Computed values

Calculations on rhombohedral La3Ir7Cu2 (No. 166) with r2SCAN yield a formation energy from the elements of -0.6 eV per atom.
With r2SCAN, we obtain for Ti3P-type Ta3Ge a single-crystal elastic constant C16 of -2.0 GPa.
Calculations on hexagonal Sb5O7I (No. 190) with r2SCAN+rVV10 shifted to the HSE06 gap yield a long-wavelength limit of the optical refractive index n_∞ of 2.21, an ion-clamped dielectric constant of 4.86, a refractive index at a wavelength of 589 nm of 2.31, a long-wavelength Δn of 0.006, a birefringence value (Δn) at λ = 589 nm of 0.009 and an Abbe number of 16. Experiment gives Sb5O7I (2MA (beta), Pc) a size of the birefringence of 0.035 (at 632.8 nm, 298 K, in the a-c plane). Experiment gives Sb5O7I (2MC (alpha), P21/c) a refractive index of 2.25 (n1, first main vibration direction in the a-c plane).
Calculations on hexagonal TaAl (No. 194) with vdW-DF2 yield a basal-plane ρλ of 9.313 10⁻¹⁶ Ω m² and a ρ_0λ along c of 23.89 10⁻¹⁶ Ω m².
With r2SCAN, we obtain for triclinic Tl2Mo2O7 (No. 2) a mean net atomic charge of Tl from Bader analysis of 0.86 e, a mean net atomic charge of Mo from Bader analysis of 2.74 e and a mean net atomic charge of O from Bader analysis of -1.03 e.
Calculations on trigonal BaPt2O6 (No. 162) with HSE06 yield a largest absolute integrated magnetization in any Pt atomic sphere of 0.32 μB and a largest absolute integrated magnetization in any O atomic sphere of 0.18 μB.
With PBEsol+DMFT, we obtain for monoclinic Cs2CoSeSF (No. 8) (ε_[11-20] = +1%, uniaxial) a highest long-lived on-site d-electron moment in the paramagnetic (PM) phase of 0.068 μB and a largest instantaneous d-shell moment m_inst of 1.338 μB.
Calculations on a normal spinel MnGa2O4(110) slab (half a plane of Ga termination above O) with r2SCAN+U yield a sphere-integrated magnetic moment of the topmost manganese atoms of 4.05 μB.